DFT results

When ZnHfN2 (space group P3m1) is calculated with r²SCAN, the calculated density is 9.37 g/cm³, the energy relative to competing phases is -68 meV per atom and the cohesion energy is 5.53 eV atom⁻¹. When NbTi2CN2 (space group I4/mmm) is calculated with GGA-PBEsol, the ρ0λ along c is 18.55 10⁻¹⁶ Ω m², the isotropic Poisson ratio (VRH) is 0.222, the polycrystalline longitudinal elastic wave velocity vl is 9.544 km/s, the speed of sound (shear waves, polycrystal) is 5.703 km/s and the Debye characteristic temperature from elastic data is 874.2 K. When Ti2In5 (space group P4/mbm) is calculated with r²SCAN, the largest site-resolved magnetic moment is 0.82 Bohr magnetons, the μ0M is 0.00 T, the abs((N_↑ − N_↓)/(N_↑ + N_↓)) at EF is 0.0 % and the energy of the lowest non-ferromagnetic order relative to the ferromagnetic state is -16 meV per magnetic atom. When the Na-Pb-Bi compound NaPbBi (space group Cmmm) is calculated with r²SCAN+rVV10, the energy relative to competing phases is 19 meV per atom and the density of states at the Fermi level is 0.38 per eV per atom. We ran r²SCAN on the Hf-Re-Os compound Hf2ReOs (space group Fm-3m) and found that its net magnetic moment μ is 0.00 Bohr magnetons per atom. We ran GGA-PBE on hafnium silicate (HfSiO4) (space group F-43m) (+2% equibiaxial strain in (111)) and found that its lowest zone-centre optic mode frequency (negative when imaginary) is 81.33 1/cm and its average electronic part of the relative permittivity is 2.240. When unstrained HfSiO4 (phase not stated) is measured, the electronic permittivity is 3.8. When RhBaSbF (space group P4/nmm) (non-spin-polarized) is calculated with r²SCAN, the calculated density is 6.88 g/cm³, the cohesion energy is 4.80 eV atom⁻¹ and the density of states at the Fermi level is 0.613 per eV per atom. When Sn4Ir6GeB2 (space group Amm2) is calculated with r²SCAN, the calculated energy band gap is 0.00 eV. When cesium acetylide (Cs2C2) (space group Immm) is calculated with r²SCAN+rVV10, the ΔEf is 0.18 eV atom⁻¹. We ran GGA-PBEsol on shandite Sn2Rh3S2 (space group R-3m) and found that its resistivity ρ at 300 K is 156.7 μΩ-cm. When NaYSe2 (space group R-3m) (-2.4% biaxial strain in the (0001) plane) is calculated with GGA-PBEsol, the speed of sound (shear waves, polycrystal) is 2.463 km/s and the Debye characteristic temperature from elastic data is 281.5 K. When Cs2CrF5 (cesium chromium fluoride) (space group P4/mmm) is calculated with r²SCAN+U, the net magnetic moment μ is 0.00 Bohr magnetons per atom. When SrLuTcH6 (strontium lutetium technetium hydride) (space group P6_3mc) is calculated with r²SCAN, the cell volume per atom is 10.3 Å3/atom. When the Mg-Zn-Sn compound MgZnSn (space group F-43m) is calculated with r²SCAN, the cell volume per atom is 21.6 Å3/atom. We ran GGA-PBEsol on tantalum phosphide (TaP) (space group I4_1md) and found that its cell volume per atom is 15.5 Å3/atom. When SrCa3O4 (strontium calcium oxide) (space group Pm-3m) is calculated with HSE, the calculated energy band gap is 5.02 eV.